Within r²SCAN+rVV10, tetragonal BaAu₂O₄(112) covered by cubic KBr(100) is found to have a shortest film–substrate distance of 2.47 Å and an interface dipole of -0.931 eV.
Fm-3m Pb(111) on Fddd Ag2SO4(001) was studied in r²SCAN+rVV10, where its shortest film–substrate distance equals 2.58 Å and its interface dipole equals -1.16 eV.
rock-salt TmN(100) covered by trigonal GeO₂(101̄1) was studied in r²SCAN+rVV10, where its shortest film–substrate distance equals 1.91 Å.
antifluorite Be₂C(111) covered by orthorhombic Cu₃Sn(001), lattice match 2 was studied in r²SCAN+rVV10, where its shortest film–substrate distance equals 2.25 Å and its interface dipole equals 1.31 eV.
Within r²SCAN+rVV10, monoclinic LaNbO₄(010) covered by cubic ScAl₃(100) is found to have a shortest film–substrate distance of 2.05 Å and an interface dipole of 0.587 eV.
Pnnm PtGe2(010) on P21212 As2SO6(001) was studied in r²SCAN+rVV10, where its shortest film–substrate distance equals 2.51 Å and its interface dipole equals 0.22 eV.
Within r²SCAN+rVV10, P63/mmc NiSb(0001) on Fm-3m PtIn2(111) is found to have a shortest film–substrate distance of 2.53 Å and a work function of NiSb minus that of PtIn₂ of 0.344 eV.
cubic SiGe(110) covered by cubic Nb₃Al₂C(110) was studied in r²SCAN+rVV10, where its shortest film–substrate distance equals 2.48 Å and its interface dipole equals -0.92 eV.
Within r²SCAN+rVV10, P63/mmc NbSe2(0001) on Cmce Bi2TeO6(110) is found to have a shortest film–substrate distance of 2.84 Å and an interface dipole of -0.45 eV.
I4/mcm Ta2Si(101) on Cmce FeSi2(110) was studied in r²SCAN+rVV10, where its shortest film–substrate distance equals 2.36 Å and its interface dipole equals -0.680 eV.
Within r²SCAN+rVV10, rhombohedral RbLaSe₂(101̄4) covered by fcc Ag(100), lattice match 2 is found to have a shortest film–substrate distance of 2.86 Å and an interface dipole of 1.43 eV.
Within r²SCAN+rVV10, cubic SrF₂(111) covered by cubic LaH₂(111) is found to have a shortest film–substrate distance of 2.52 Å and an interface dipole of 0.742 eV.
cubic BaO(100) covered by fcc Ni(100) was studied in r²SCAN+rVV10, where its shortest film–substrate distance equals 1.94 Å and its interface dipole equals 2.89 eV.
Within r²SCAN+rVV10, cubic ScPdSb(110) covered by cubic RuAl(110), lattice match 2 is found to have a shortest film–substrate distance of 2.47 Å and an interface dipole of 0.749 eV.
cubic HfPdSn(110) covered by monoclinic CuAl(112̄) was studied in r²SCAN+rVV10, where its shortest film–substrate distance equals 2.50 Å and its interface dipole equals 0.13 eV.
Within r²SCAN+rVV10, tetragonal MgF₂(100) covered by hexagonal Ti₂InN(101̄0) is found to have a shortest film–substrate distance of 2.05 Å and an interface dipole of -0.16 eV.